{"formula": "Al3Tl2P3S3", "sg": "Pm, #6", "xc": "DFT-HSE06", "unit cell volume (11 atoms) [Å³]": 261.4}
{"formula": "YbNiH6", "sg": "R-3m, #166", "xc": "DFT-r2SCAN", "volume of the conventional unit cell (hexagonal axes, 24 atoms) [Å³]": 187.2}
{"formula": "BaTiO3 (barium titanate)", "sg": "Amm2, #38", "xc": "DFT-PBEsol", "unit cell volume [Å³]": 126.8, "number of formula units Z": 2}
{"formula": "Ag3SbO4", "sg": "P-43n, #218", "xc": "BEEF-vdW", "cell volume (16 atoms) [Å³]": 264.6}
{"formula": "NaCuPdBr6", "sg": "R3, #146", "xc": "r²SCAN+rVV10", "conventional cell volume (hexagonal axes) [Å³]": 685.3, "number of atoms in the cell": 27}
{"formula": "Mn2Ni2SiGe", "sg": "Pmc2_1, #26", "xc": "DFT-PBE", "unit cell volume [Å³]": 149.6, "number of formula units Z": 2}
{"formula": "CdPbTe2", "sg": "R3m, #160", "xc": "LAK", "cell volume (hexagonal axes, Z = 3) [Å³]": 522.8}
{"formula": "ordered ZnSe0.75S0.25", "sg": "Pm-3m, #221", "xc": "MACE-MPA-0 (machine-learned potential)", "cell volume V (8 atoms) [Å³]": 149.1}
{"formula": "Y2InP", "sg": "C2/m", "xc": "DFT-r2SCAN", "unit cell volume [Å³]": 210.6, "number of atoms in the cell": 8}
{"formula": "ordered In0.8Al0.2N", "sg": "R3m, #160", "xc": "GFN1-xTB (tight binding)", "unit-cell volume (hexagonal axes) [Å³]": 490.8, "number of atoms in the cell": 30}
{"formula": "CsYHgO3", "sg": "Cmcm, #63", "xc": "r²SCAN+rVV10", "volume of the conventional unit cell [Å³]": 491.8, "number of formula units Z": 4}
{"formula": "PbMgSe2", "sg": "P3m1, #156", "xc": "PET-MAD-S 1.6+D3(BJ) (machine-learned potential)", "cell volume (Z = 1) [Å³]": 127.1}